{"compound": "pyrite-type PdN2", "method": "DFT (r2SCAN)", "root-mean-square displacement of Pd along one axis at 0 K [Å]": 0.035, "root-mean-square displacement of N along one axis at 0 K [Å]": 0.057}